We ran r2SCAN on triclinic La11V4O26 (P-1) (remark: the magnetic order is undecided) and found that its magnetic moment is 1.00 μB per formula unit.
We ran r²SCAN+rVV10 on orthorhombic ThRh2As (Pnma) and found that its magnetic moment is 0.00 μB per formula unit.
We ran PBEsol on orthorhombic PtNi4 (Immm) (remark: another spin order may be lower) and found that its magnetic moment is 2.88 μB per formula unit.
When tetragonal GdPt2Ge2 (I4/mmm) is calculated with r2SCAN, the magnetic moment is 0.00 μB per formula unit.
When tetragonal MnO (P4_2/mmc) is calculated with PBE (remark: not the ground state), the magnetic moment is 3.48 μB per formula unit.
When LaInGa2O6 (Pnma) is calculated with r2SCAN, the magnetic moment is 0.00 μB per formula unit.
When orthorhombic SiTe (Cmc2_1) is calculated with r2SCAN, the magnetic moment is 0.00 μB per formula unit.
When orthorhombic RbNaAgSeCl (Cmc2_1) is calculated with optB86b-vdW, the magnetic moment is 0.00 μB per formula unit.
We ran HSE06 on rhombohedral CsPaO3 (R-3) and found that its magnetic moment is 0.00 μB per formula unit.
When Cr3Se4 (P-1) is calculated with PBEsol, the magnetic moment is 0.00 μB per formula unit.
We ran r2SCAN on orthorhombic Sr10As2Se7 (Pnnm) and found that its magnetic moment is 0.00 μB per formula unit.
When hexagonal TmZr3 (P6_3/mmc) is calculated with r2SCAN (remark: 4f moments left out), the magnetic moment is 0.00 μB per formula unit.